Calculated properties

Crystal & Method & Separation work [J m-2] & Shortest interatomic distance across the interface [angstrom] & Interface dipole (ID) [eV] \\
\hline
Pn-3m Cu2O(110) on Fd-3m Mg2GeO4(110), fit 2 & r²SCAN+rVV10 & 1.84 & 1.80 & -0.758 \\